Calculated properties

monoclinic KBaCuBr₄ (P2₁/m) | r2SCAN+rVV10 | average volume per atom 31.0 Å3/atom
monoclinic Ru₄SiGe (P2₁/c), 2 + 2 superlattice | DFT-PBEsol | θD^el 451.3 K
lithium formate monohydrate (CH₃LiO₃) | r2SCAN+rVV10 | highest lattice vibrational frequency 3494 cm⁻¹ | highest zone-center longitudinal optical phonon frequency 3494 cm⁻¹ | average phonon frequency ⟨ω⟩ 959 cm⁻¹ | Debye temperature ΘD based on the mean phonon frequency ⟨ω⟩ 1840 K | largest frequency gap in the phonon band structure 1253 cm⁻¹ | phonon zero-point energy EZP 178.4 meV per atom
MgTi4N5 (Immm), (010) surface, ending in MgTi4N5 over MgTi4N5 | DFT (r2SCAN) | outward relaxation of surface Mg atoms relative to the slab center 0.09 Å | outward relaxation of surface Ti atoms relative to the slab center -0.12 Å | outward relaxation of surface N atoms relative to the slab center 0.03 Å
trigonal NiCuAs₂ (P3̄m1) | DFT (r2SCAN) | E_form -0.15 eV/atom
orthorhombic Mg₂C₃ (Pnnm) | DFT (r2SCAN) | average volume per atom 12.5 Å3/atom
rhombohedral PaV₃O₆ (R3) | DFT (r2SCAN) | crystallographic density Dx 6.91 g/cm^3 | ΔE vs. competing phases 43 meV per atom | cohesion energy 6.65 eV/atom
P6₃mc CdSe(112̄0) with a Fm3̄m SrO(100) overlayer | r2SCAN+rVV10 | work of separation 0.463 J m-2 | shortest interatomic distance across the interface 2.24 Å | dipole potential step across the interface -1.78 eV
CuTaNbSb3 (I212121) | WC (remark: doubtful: it includes the strain energy of another functional's geometry) | mixing enthalpy with respect to P4̄m2 CuNb₂Sb₃ and P4̄m2 CuTa₂Sb₃ -1.136 meV per atom
monoclinic Ba₂LaBiO₆ (C2/m), zirconium at the lanthanum position (Zr_La), in the growth that favours it most | r2SCAN with HSE06 band edges | formation energy at the VBM for charge state +2 -1.65 eV | formation energy at the VBM for charge state +1 -1.69 eV
monoclinic Y₂TiRh₂ (C2/c) | DFT (r2SCAN) | Ti–Rh nearest-neighbor distance 2.46 Å | Y–Rh nearest-neighbor distance 2.95 Å
orthorhombic SrCaTi₂O₆ (Pmc2₁) | DFT (r2SCAN) | valence-band separation Ev1 − Ev2 0.00 eV
Ca2Al2Se5 (Ima2) | r2SCAN+D4 (remark: doubtful) | hole conductivity effective mass (directional harmonic mean) 0.548 m0
monoclinic CoPd₂Se₆ (C2/m) | r2SCAN+rVV10 | ε″ (interband, 3 eV) 13 | ε″ (interband, 5 eV) 4.6
tetragonal Ti₃RhGa₂ (P4/mmm) | DFT (r2SCAN) | average volume per atom 15.3 Å3/atom
tetragonal AgGa₅Se₄S₄ (P4̄2m) | r2SCAN with spin–orbit coupling (remark: The undoped crystal's own electrons and holes change the coefficient by 10 μV/K or more up to 10¹⁸ per cm³ at 900 K, and the second set's often at heavier doping and lower temperature too. Those values hang on the gap, and on giving electrons and holes the same relaxation time. r2SCAN usually makes a gap too narrow. HSE06 gives these bands a gap of 1.49 eV) | a-axis electrical conductivity per relaxation time σ/τ of the undoped material at 600 K 0.00095 ×10¹⁸ per Ω m s | a-axis electrical conductivity per relaxation time σ/τ of the undoped material at 900 K 0.033 ×10¹⁸ per Ω m s | undoped conductivity σ along lattice vector c divided by scattering time τ at 600 K 0.00062 ×10¹⁸ per Ω m s | undoped conductivity σ along lattice vector c divided by scattering time τ at 900 K 0.021 ×10¹⁸ per Ω m s
Ca7Si3N2 (P2/m) | DFT (r2SCAN) | average QTAIM charge of Ca 1.35 e | average QTAIM charge of Si -1.80 e | average QTAIM charge of N -2.04 e
rhombohedral MgHfO₃ (R3c) | DFT (r2SCAN) | implicit (volume expansion) part of the temperature derivative of the energy gap at 300 K -0.09 meV/K | zero-point lattice expansion (ZPLE) contribution to the band gap ZPR -34 meV | implicit (lattice dilation) shift of Eg at 300 K from its static-lattice value -47 meV
monoclinic Sc₆AsSe₃S₂ (C2/m) | DFT (r2SCAN) | average volume per atom 19.5 Å3/atom
Ca3Al2TiSi3O13F2 (P-1) | r2SCAN shifted to the HSE06 gap | 589 nm refractive index for polarization 44° off the c-axis 1.74 | principal refractive index at 589 nm (43° from a) 1.76 | refractive index n at 4° from [010] (λ = 589 nm) 1.81
Cu3PSe4 (Pmn21), Hf substituting for Cu (site 1 of 2), 1 in 12 | DFT (r2SCAN) | a-axis lattice constant 7.769 Å | length of lattice vector b 6.627 Å | cell parameter along the c axis 6.595 Å | average of the 4 shortest interatomic distances from the doping site 2.531 Å | volumetric strain based on volume per atom 4.014 %
hexagonal YIrP (P6₃/mmc) | DFT (r2SCAN) | average QTAIM charge of Y 1.84 e | average QTAIM charge of Ir -1.24 e | average QTAIM charge of P -0.60 e
trigonal K₂SnSb₂Se₆ (P3̄) | r2SCAN+rVV10 | average volume per atom 30.3 Å3/atom
cubic YbNi₄Au(100) surface (F4̄3m), top layer half a layer of Au, then 2 Ni | DFT (r2SCAN) | E_vac − EF 4.65 eV